Simulation summary

Zr5BBi3 (10-10) (P63/mcm)
functional: BEEF-vdW, on RPBE's structures
ΔE_ads of H* (DFT, BEEF-vdW): -0.88 eV